Calculated properties

formula & symmetry & functional & direction-averaged plasma frequency [eV] \\
\hline
In2MoS2 & P-6m2 & r²SCAN+rVV10, from the Fermi surface & 5.06 \\
Cs2Mo3Te3 & P-6m2 & r²SCAN+rVV10, from the Fermi surface & 1.96 \\
Ta2Te & P4/nmm & r²SCAN, from the Fermi surface & 2.28 \\
ThIr2PtB2 & Cmmm & r²SCAN+rVV10, from the Fermi surface & 5.55 \\
BiW2O6 & P4/mmm & r²SCAN, from the Fermi surface & 4.39 \\
Zr2SnB & P6_3/mmc & r²SCAN+rVV10, from the Fermi surface & 3.96 \\
Li2RuSi & P4/nmm & r²SCAN, from the Fermi surface & 3.24 \\
LuRh3B2 & P6/mmm & r²SCAN+rVV10, from the Fermi surface & 4.92 \\
FeNiPt2 & P4/mmm & r²SCAN, from the Fermi surface & 6.25 \\
Nb3Fe3C & Fd-3m & r²SCAN, from the Fermi surface & 1.75 \\
Lu3Y2Ge3 & Amm2 & r²SCAN, from the Fermi surface & 1.91 \\
Lu7Zr3Sb7 & P4/nmm & r²SCAN+rVV10, from the Fermi surface & 2.36 \\
1T-NiTe2 & P-3m1 & r²SCAN+rVV10, from the Fermi surface & 4.94 \\
CoCuAl2 & Fm-3m & r²SCAN, from the Fermi surface & 4.41 \\
L12 Pd3Pb & - & r²SCAN, from the Fermi surface & 1.82 \\
YCuSi & P6_3/mmc & r²SCAN, from the Fermi surface & 2.85 \\
B19 NbPt & - & r²SCAN, from the Fermi surface & 4.53 \\
LiCu2Ga & Fm-3m & r²SCAN, from the Fermi surface & 8.89 \\
PdNb2Se5 & C2/m & r²SCAN+rVV10, from the Fermi surface & 1.04 \\
LiCaSi2 & Pnma & r²SCAN+rVV10, from the Fermi surface & 2.91 \\
La3Sn2Ge3 & Cmcm & r²SCAN+rVV10, from the Fermi surface & 3.30 \\
full-Heusler Fe2VGa & - & r²SCAN, from the Fermi surface & 3.16 \\
NdNiSb & P6_3/mmc & r²SCAN+rVV10, from the Fermi surface & 2.76 \\
Mo3NiB3 & Cmcm & r²SCAN+rVV10, from the Fermi surface & 3.82 \\
NaW3O9 & Cmmm & r²SCAN+rVV10, from the Fermi surface & 4.03 \\
Lu2Ni2I & P6_3/mmc & r²SCAN+rVV10, from the Fermi surface & 2.27 \\